| Compound | Space group | Theory | Remark | Magnetic moment per formula unit [μB] |
|---|---|---|---|---|
| YInHfTe5 | P21/m | r2SCAN+rVV10 | - | 0.00 |
| Mg3ZnSc8Se16 | R3m | r2SCAN+rVV10 | - | 0.00 |
| alpha-MoCl3 | - | BEEF-vdW | - | 0.00 |
| Rb2Ba4S5 | P-3m1 | r2SCAN+rVV10 | - | 0.00 |
| VMn4Al8 | No. 139 | PBE | another spin order may be lower | 7.24 |
| Ba2BiVO6 | No. 123 | LDA | - | 0.00 |
| Pd2InF7 | No. 15 | r²SCAN | - | 0.00 |
| Cd2MnPN4 | No. 42 | r2SCAN-L | - | 0.00 |
| ilmenite-type MnNiO3 | No. 148 | WC | not the ground state | 5.00 |
| Pt2Co21B6 | No. 225 | rSCAN | another spin order may be lower | 32.32 |
| Y2ZrN3 | I4/mmm | r²SCAN | - | 0.00 |
| CaScIr5P2 | P4/mmm | PBEsol | - | 0.00 |
| hexagonal Li2O2 | - | r²SCAN | - | 0.00 |
| MnFeO3(OH) | No. 7 | r2SCAN+rVV10 | - | 0.00 |
| CuAuGe | No. 129 | r²SCAN | - | 0.00 |
| Ba6Hf5S16 | No. 139 | r2SCAN+rVV10 | - | 0.00 |
| K2Ag2GeSe4 | No. 70 | r2SCAN+rVV10 | - | 0.00 |
| Mn2Pt2AlSi | P21/m | r²SCAN | the magnetic order is undecided | 7.97 |
| Nd3Cu4Sn4 | No. 71 | r²SCAN | 4f moments left out | 0.00 |
| CrOsO4 | Cmmm | r²SCAN | - | 0.00 |
| Zn16Ta7NbN24 | No. 6 | r2SCANh | - | 0.00 |
| ZnBe2WN4 | No. 7 | r²SCAN | - | 0.00 |
| Li2BeSiO4 | C2221 | r²SCAN | - | 0.00 |
| GeMo2Te4Cl2 | No. 164 | rev-vdW-DF2 | - | 0.00 |
| Ta5Ru6Rh | No. 71 | PBEsol | - | 0.00 |
| Cd2ZnGaSbTe3 | No. 31 | r2SCAN+rVV10 | - | 0.00 |
| Pd32Ga3Te9 | No. 146 | r²SCAN | - | 0.00 |
| MnVSb2 | No. 164 | LAK | - | 5.06 |
| GaI3 | No. 14 | r2SCAN+D4 | - | 0.00 |
| Pt8Ag14F | No. 10 | r²SCAN | - | 0.00 |
| K7BaHfNb7O24 | R3m | r²SCAN | - | 0.00 |
| CrSi2 | No. 123 | r²SCAN | not the ground state | 1.84 |